Computed values

With r²SCAN with HSE06 band edges, we obtain for Te_i in BaTe4O9 (C2/c, No. 15) (in the growth limit that most favours this defect) (remark: further charges may be stable) a formation energy (charge +4, Fermi level at VBM) of -2.88 eV, a formation energy (charge +3, Fermi level at VBM) of -1.74 eV, a formation energy (charge +2, Fermi level at VBM) of -0.76 eV, a formation energy (charge +1, Fermi level at VBM) of 0.85 eV, a formation energy (charge 0, Fermi level at VBM) of 2.60 eV and a formation energy (charge -1, Fermi level at VBM) of 6.14 eV.
With r²SCAN+rVV10 with HSE06 band edges, we obtain for Ca4Sb2O(001) on a CaCl2(010) substrate, lattice match 4 a valence band offset (Ca4Sb2O relative to CaCl2) of 4.59 eV and a conduction band offset (Ca4Sb2O relative to CaCl2) of -1.09 eV.
Calculations on P_S (next to 2 La and 4 Y) in La3Y5S8 (R-3m, No. 166) (site fraction 1/16) with DFT (r2SCAN) yield a substitution energy E_sub of 0.62 eV.
With DFT (r2SCAN), we obtain for Na3AuO2 (P42/mnm, No. 136) (T = 300 K) a lattice thermal conductivity along the a axis within a single 100 nm grain of 2.0 W/mK, a lattice thermal conductivity κL of an individual 100 nm crystallite along the b axis of 2.0 W/mK and a κL ∥ c (within one 100 nm grain) of 2.6 W/mK.
Calculations on Hf3Pd2CuAl3 (P-62m, No. 189) with DFT (r2SCAN) yield an absorptive part of the interband relative permittivity at 0.5 eV of 34, an absorptive part of the interband relative permittivity at 0.75 eV of 43, an absorptive part of the interband relative permittivity at 1 eV of 47, an absorptive part of the interband relative permittivity at 1.25 eV of 33, an absorptive part of the interband relative permittivity at 1.5 eV of 31 and an absorptive part of the interband relative permittivity at 2 eV of 28.
Calculations on Sm2O2Se (P-3m1) (at 600 K) with DFT (r2SCAN) yield a phononic part of the thermal conductivity for heat flow along the crystallographic a axis of 7.2 W/mK, a κ_lat (b axis) of 7.2 W/mK and a lattice thermal conductivity κl in the c direction of 4.7 W/mK.
With r²SCAN shifted to the HSE06 gap, we obtain for AgBiOTe (P4/nmm, No. 129) a calculated E_onset − Eg of 0.54 eV, a direct-transition absorption onset at α = 10 × 10⁴ cm⁻¹ of 1.75 eV, an α at 589 nm (direct transitions only) of 24 per μm and an ideal solar conversion efficiency of a 0.5 micron thick PV cell without phonon-assisted absorption of 12.7 %.
With r²SCAN+D3(BJ), we obtain for downeyite (SeO2) (under biaxial strain of -3% in the (001) plane) a lowest q = 0 optical phonon frequency ν_opt (minus sign if imaginary) of 46.79 1/cm.
Calculations on orthorhombic Ba2SiO4 (Pnma) with DFT (r2SCAN) yield a linear pressure coefficient of Eg of 39.9 meV/GPa, a calculated band gap volume deformation potential of -3.16 eV, a calculated aV (lowest direct gap) of -3.19 eV and an inverse volume compressibility of 79.1 GPa.
Calculations on the (111) surface of Heusler Ni2TaAl (outermost layer half a plane of Al, subsurface Ni) with DFT (r2SCAN) yield a vertical relaxation of surface aluminum (negative towards the centre of the slab) of -0.22 angstrom.
Calculations on KInSe (Cmcm, No. 63) with PET-OMat-S (machine-learned potential) yield a V/N of 30.3 Å³/atom.
Calculations on Sr2MgAlIn2 (Cm, No. 8) (ε_[010] = +0.75%, uniaxial) with DFT (PBEsol) yield a V/N of 28.1 Å³/atom.
With r²SCAN with spin–orbit coupling, we obtain for holes in the valence band of CaTi4O9 (P4/n, No. 85) a S (300 K, doping 1e+18 cm⁻³) of 769 μV K⁻¹, a S (300 K, doping 1e+19 cm⁻³) of 571 μV K⁻¹, a S (300 K, doping 1e+20 cm⁻³) of 373 μV K⁻¹ and a S (300 K, doping 1e+21 cm⁻³) of 179 μV K⁻¹.
Calculations on Cs6Li9SBr14 (Cm, No. 8) with DFT (r2SCAN) yield a calculated maximum gap around the Fermi energy of 3.148 eV and a calculated E_gap (HOMO-LUMO) of 1.363 eV.
Calculations on Zr3Bi2N2 (R-3m, No. 166) with DFT (r2SCAN) yield an E_form of -1.19 eV per atom.
With HSE06 with spin–orbit coupling, we obtain for Ag5SbS4 (Cmc21) an undoped electrical conductivity over relaxation time along the a axis at 900 K of 0.00059 ×10¹⁸ per Ω m s, an intrinsic σ/τ along b at 900 K of 0.00031 ×10¹⁸ per Ω m s and a σcc/τ at zero doping and T = 900 K of 0.00052 ×10¹⁸ per Ω m s.
Calculations on H_i in wollastonite-type CaGeO3 (in the growth limit that most favours this defect) with r²SCAN with HSE06 band edges yield a formation energy with the Fermi level at midgap of 0.18 eV.
With r²SCAN+rVV10, we obtain for C9H13NO6S (P21, No. 4) a modulus of the sulfur nuclear quadrupole coupling e²Qq/h of 3.49 MHz and a highest nuclear quadrupole resonance frequency of sulfur of 1.82 MHz.
With r²SCAN+rVV10 with HSE06 band edges, we obtain for Ag_In in AgIn3P2Se2 (P-4m2, No. 115) (1d site at (0, 0, 0.5), at the chemical potential limit giving the lowest defect formation energy) (remark: further charges may be stable) a formation energy (charge -2, Fermi level at VBM) of 2.66 eV.
With DFT (r2SCAN), we obtain for GaBr2I (P63/mmc) a directionally averaged hole effective mass (harmonic mean) of 1.092 mₑ.
Calculations on TaVTi4Ga2 (I4/mmm, No. 139) (under biaxial strain of +2% in the (001) plane) with SevenNet-l3i5 (machine-learned potential) (remark: doubtful: it relaxed to a cell whose proportions differ from the given one's by over 8%; without LO-TO splitting) yield a highest-frequency Γ mode without LO–TO splitting of 270 1/cm.
With r²SCAN+rVV10, we obtain for PtP2S6 (C2) (at 600 K) a heat-carrier mean free path (median) of 59 nm, a median vg (heat carriers) of 3.1 km/s and a median lifetime of the phonons responsible for heat conduction of 18 ps.
With DFT (r2SCAN), we obtain for Nowotny–Juza LiZnAs a piezoelectric stress coefficient e33 maximized over crystal orientation of 0.79 C m⁻², a maximum longitudinal piezoelectric coefficient d33* of 7.6 pC/N, a largest piezoelectric shear constant d of 13.2 pC/N, an absolute value of the hydrostatic piezoelectric modulus dh of 0.0 pC/N, an effective g33 along the optimum direction of 50.7 mV m/N and a highest electromechanical coupling constant K² (thickness mode) of 3.3 %.
With r²SCAN+U+rVV10, we obtain for Ni2(SeO3)(SeO4) (Cm, No. 8) an exfoliation energy per unit area of 18.6 meV/Å^2, a per-atom exfoliation energy of 42 meV atom⁻¹, an exfoliation energy E_exf with the layer frozen at its bulk geometry of 25.1 meV/Å^2 and an exfoliation energy for a more favorable stacking order of 21.4 meV/Å^2.